First-principles data

crystal	method	plasma frequency anisotropy ωp,mid/ωp,max along the principal axes	solar absorption efficiency of a flat surface [%]	T_vis (daylight, 10 nm thick film) [%]	localised surface plasmon Q factor (−ε1/ε2) for 633 nm light	R(633 nm) [%]	difference in reflectivity between polarization directions at a wavelength of 633 nm [points]
Γ phase (Fe4Zn9)	r²SCAN	1	36	17	0.29	66	0